CoRuIr6 (No. 123) by r2SCAN meta-GGA → volume of the conventional unit cell 110.3 Å³, number of atoms in the cell 8
ordered GaSe0.5S0.5 (No. 10) by r2SCAN+D3(BJ) → cell volume V (8 atoms) 185.0 Å³, volume per atom 23.13 Å³
Ag2In2TeSe3 (No. 5) by DFT (PBEsol) → volume of the unit cell 458.1 Å³, number of formula units Z 2
Zr6Mn7 (No. 12) by r2SCAN+rVV10 → conventional cell volume 457.6 Å³, number of atoms in the cell 26
FeB-type HfSi (No. 62) by DFT (PBEsol) → unit cell volume (Z = 4) 134.2 Å³
Y3CuSb3 (No. 156) by r2SCAN meta-GGA → conventional cell volume 186.2 Å³, number of formula units Z 1
monoclinic ZnMoO4 by r2SCAN meta-GGA → conventional cell volume (12 atoms) 131.3 Å³
Ti3NbFe2 (No. 123) by DFT (PBEsol) → volume of the conventional unit cell (Z = 1) 83.67 Å³
Ti2TaMo6 (No. 12) by DFT (PBEsol) → unit-cell volume (18 atoms) 280.7 Å³
Cs3Ag3P2 (No. 166) by r2SCAN+rVV10 → cell volume V (hexagonal axes) 737.3 Å³, number of formula units Z 3
TlLuS2 (No. 166) by r2SCAN+rVV10 → volume of the conventional unit cell (hexagonal axes) 295.0 Å³, number of formula units Z 3, volume per atom 24.58 Å³
D024 TiPd3 by SCAN → unit cell volume 233.1 Å³, number of atoms in the cell 16, volume per atom 14.57 Å³
Ge7Si5C2 (R3m) by SevenNet-l3i5 (machine-learned potential) → volume of the unit cell (hexagonal axes) 797.3 Å³, number of atoms in the cell 42, volume per atom 18.98 Å³
Cd2STe (R3m) by DFT (PBEsol) → unit-cell volume (hexagonal axes) 702.5 Å³, number of atoms in the cell 24
VZnCd2Ga3 (No. 12) by DFT (PBEsol) → unit cell volume (Z = 2) 243.0 Å³
Ti2VMoN2 (No. 44) by MACE-MPA-0 (machine-learned potential) → unit cell volume (12 atoms) 142.2 Å³, volume per atom 11.85 Å³
Bi2MnS4 (No. 2) by DFT (PBE) → volume of the conventional unit cell (14 atoms) 341.0 Å³, volume per atom 24.36 Å³
spinel-like LiCoO2 by r2SCAN meta-GGA → unit cell volume (Z = 16) 506.2 Å³
Ti5Fe4Au (No. 123) by SG4 → cell volume (Z = 1) 132.4 Å³
BiPaS4 (No. 10) by r2SCAN+rVV10 → volume of the unit cell 164.0 Å³, number of atoms in the cell 6, volume per atom 27.34 Å³
Li3MgSc4Pt4 (P-1) by DFT (PBEsol) → unit cell volume (12 atoms) 204.6 Å³
KCu4S3 (P4/mmm) by r2SCAN meta-GGA → unit cell volume (8 atoms) 138.2 Å³, volume per atom 17.28 Å³
BaCaZr2O6 (No. 225) by WC → cell volume V 572.0 Å³, number of formula units Z 4
YPt2Si (No. 62) by MACE-MPA-0 (machine-learned potential) → unit cell volume 282.9 Å³, number of formula units Z 4
Sn6SiO8 (P63mc) by SevenNet-l3i5 (machine-learned potential) → conventional cell volume (30 atoms) 574.0 Å³
RbAlSi2Te6 (No. 1) by r2SCAN+rVV10 → volume of the conventional unit cell 341.8 Å³, number of atoms in the cell 10, volume per atom 34.18 Å³
Cs2MgPbAsP (Pmm2) by r2SCAN meta-GGA → conventional cell volume (Z = 1) 203.9 Å³
CsMnBr3 (No. 194) by HISS (remark: not the ground state) → volume of the unit cell 339.3 Å³, number of atoms in the cell 10, volume per atom 33.93 Å³
Ti3CoS6 (No. 148) by r2SCAN meta-GGA → unit cell volume (hexagonal axes, Z = 3) 495.2 Å³
Mg20Ti7O26 (No. 160) by r2SCAN meta-GGA → conventional cell volume (hexagonal axes, Z = 3) 1523 Å³
PbSn2Se3 (No. 12) by r2SCAN meta-GGA → unit-cell volume (Z = 2) 335.3 Å³, volume per atom 27.94 Å³
K2SbBr5 (No. 5) by DFT (PBEsol) → unit cell volume 662.5 Å³, number of formula units Z 2